Computed values

r²SCAN gives ZnNiScY (space group #216) an atomic volume of 18.9 Å^3/atom.
r2SCAN shifted to the HSE06 gap predicts that ordered RuAs1.5P0.5 (space group #6) has a n∞ of 4.10, an optical permittivity ε_opt of 16.8, a refractive index at a wavelength of 589 nm of 4.95, a long-wavelength refractive-index anisotropy of 0.510, a birefringence at a wavelength of 589 nm of 0.469 and an E_onset (direct absorption, α = 1/μm) of 1.54 eV.
r²SCAN gives the (001) face of ScCuRa2O4 (space group #123) a surface energy per unit area of 1.28 J/m^2.
PET-MAD-S 1.6 (machine-learned potential) predicts that Ru2LaSiAs (space group #107) (+0.5% (001) biaxial strain) has a lowest ω_opt(Γ) (< 0 if imaginary) of 95.91 cm⁻¹.
r²SCAN gives a V_Ti⁰ center in Zn12Ag3Ti (space group #123) (titanium-rich environment) a ΔEf of 1.38 eV.
HSE06 + SOC gives mobile electrons in Hf2ON2 (space group #139) a thermoelectric power (TEP) at 300 K with doping of 1e+18 per cubic centimetre of -491 μV K⁻¹, a thermoelectric power (TEP) at 300 K with doping of 1e+19 per cubic centimetre of -295 μV K⁻¹ and a thermoelectric power (TEP) at 300 K with doping of 1e+20 per cubic centimetre of -110 μV K⁻¹.
r²SCAN predicts that Ga3Mg5 (space group #140) has an imaginary part of the interband dielectric function at 3 eV of 9.9 and an imaginary part of the interband dielectric function at 5 eV of 2.2.
r²SCAN predicts that Sn5Pd2Mg4 (space group #10) has an average QTAIM charge of Mg of 1.57 e, an average QTAIM charge of Pd of -1.66 e and an average QTAIM charge of Sn of -0.59 e.
HSE predicts that Li4Al3Ge3Nb5O25 (space group P1) has a calculated Eg^dir of 3.45 eV.
r²SCAN gives Ba4NaSb3O12 (space group #229) an E_f of -2.37 eV/atom.
r²SCAN predicts that NiCuS2 (space group #36) has a d ln μ/d ln V of the magnetic moment μ of 5.04 and a bulk modulus under hydrostatic loading of 87.8 GPa.
HSE gives CoSCl (space group #59) a calculated Eg^dir of 1.30 eV, a calculated band gap in the presence of spin-orbit coupling of 1.18 eV and a calculated Eg^dir (with SOC) of 1.30 eV.
r²SCAN predicts that Co5MnP (space group #123) (remark: doubtful) has an E_f of -0.02 eV/atom.
r2SCAN with the coupling to phonons predicts that Sc3NaS4 (space group #166) has a Sommerfeld constant γ from r2SCAN of 14.10 mJ/(mol K²).
HSE06+D3 predicts that ordered ZrSnS2.5Se1.5 (space group #156) has a calculated VBM–CBM gap of 1.28 eV.
PBEsol+D3(BJ) gives ordered GaAs0.2Sb0.8 (space group #8) (remark: doubtful: it includes the strain energy of another functional's geometry) an E_f of -0.09 eV/atom.
As measured, Nb2MgSr3O9 (P-3m1) has a density of 5.378 g/cm³ (hexagonal perovskite, ceramic, X-ray density). r²SCAN gives Nb2MgSr3O9 (space group #164) a theoretical density of 5.32 g/cm³, a formation energy with respect to competing phases of 11 meV per atom and a crystal binding energy relative to isolated atoms of 6.23 eV/atom.
r²SCAN predicts that YNiCu11 (space group C2/m) has a shear elastic modulus of 52.1 GPa, a Young's modulus (Y) of 139 GPa, a lateral contraction ratio ν of 0.34, a theoretical density of 8.45 g/cm³, a bulk modulus under hydrostatic loading of 143 GPa and a universal elastic anisotropy (AU) of 0.51.
r²SCAN gives Mg2Ag4F9 (space group #15) an Ag 4d PDOS per atom integrated over occupied states of 9.8, a DOS-weighted average of E − EF over occupied Ag 4d states of -1.52 eV, a F 2p PDOS per atom integrated over occupied states of 5.8 and a DOS-weighted average of E − EF over occupied F 2p states of -3.91 eV.
When CdI2 (phase not stated) is measured, the refractive index is 2.7 (at 600 nm), the electronic permittivity is 4.3 (along c, infrared reflectivity) and the size of the birefringence is 0.3 (single crystal, at 400 nm, approximate, uniaxial negative, near absorption threshold). r2SCAN+rVV10 shifted to the HSE06 gap predicts that 8H polytype of CdI2 (space group #156) has a n∞ of 2.24, an optical permittivity ε_opt of 5.00, a refractive index at a wavelength of 589 nm of 2.34, a long-wavelength refractive-index anisotropy of 0.028, a birefringence at a wavelength of 589 nm of 0.029 and a νd of 15.
r²SCAN gives the (100) face of Cr2AlSe4 (space group #227) (terminated by half a plane of Al over Cr2Se4) a surface energy γ̄ (mean of top and bottom surfaces) of 0.61 J/m^2 and a mean tensile surface stress τ (in-plane average) of 1.8 N/m.
GGA-PBEsol gives ordered Rb1.5K0.5Te (space group #115) a lowest ω_opt(Γ) (< 0 if imaginary) of 47.52 cm⁻¹, an orientationally averaged electronic relative permittivity εr,∞ of 3.526 and a mean long-wavelength refractive index of 1.878.
r2SCAN+DMFT at 600 K with a fixed double counting, paramagnetic predicts that Li4Fe4GeAs3 (space group P4mm) (double counting: fixed, bands: r2scan, kelvin: 600) has a DMFT bandgap Eg in the PM phase of 0.0 eV, a largest long-lived local moment of the paramagnet along a single axis from dynamical mean-field theory of 1.30 μB and a largest DMFT instantaneous local moment m_inst along the spin quantisation axis of 2.16 μB.
r²SCAN gives the (101) face of FeZrP (space group #62) (terminated by ZrP over Zr) a m_loc of the uppermost Fe sites of 2.45 μB.
AM05 gives ordered ZnS0.4Se0.4Te0.2 (space group #12) a calculated VBM–CBM gap of 0.00 eV.
r2SCAN with HSE06 band edges predicts that a Li_Mg center in CaTi2O4-type Al2MgO4 (remark: further charges may be stable) has an acceptor ionization energy (0/−) of 1.62 eV and an acceptor level (0/−) below Ec of 5.50 eV.
r2SCAN+rVV10 gives C14H12BrNO2 (space group #7) an E above hull of 265 meV per atom, a crystal binding energy relative to isolated atoms of 5.04 eV/atom and a theoretical density of 1.72 g/cm³.
r2SCAN+rVV10 predicts that C6HN2OS4 (space group #43) has a dip position in the reflection spectrum of 520 nm and a dip reflectance of 6 %.
r²SCAN gives AlRh5Ta2 (space group #55) a magnitude of e²qQ/h at the Al site of 5.38 MHz and a highest-frequency Al NQR line of 1.60 MHz.
r²SCAN predicts that Sn5Co4 (space group #11) has a Co 3d PDOS per atom integrated over occupied states of 8.0, a DOS-weighted average of E − EF over occupied Co 3d states of -1.69 eV, a Sn 5s PDOS per atom integrated over occupied states of 1.4, a DOS-weighted average of E − EF over occupied Sn 5s states of -7.65 eV, a Sn 5p PDOS per atom integrated over occupied states of 2.7 and a DOS-weighted average of E − EF over occupied Sn 5p states of -3.65 eV.
r2SCAN+U shifted to the HSE06 gap gives CoMg30BiO32 (space group #123) a calculated absorption onset relative to the band gap of 1.39 eV, an E_onset (direct absorption, α = 10/μm) of 4.97 eV, an α_direct at λ = 589 nm of 0.00 per μm and a photovoltaic efficiency limit of a 0.5 μm film from direct optical transitions of 0.4 %.
r²SCAN predicts that Fe2HfSc (space group #225) has an imaginary part of the interband dielectric function at 0.5 eV of 27, an imaginary part of the interband dielectric function at 0.75 eV of 25, an imaginary part of the interband dielectric function at 1 eV of 32, an imaginary part of the interband dielectric function at 1.25 eV of 35, an imaginary part of the interband dielectric function at 1.5 eV of 32 and an imaginary part of the interband dielectric function at 2 eV of 24.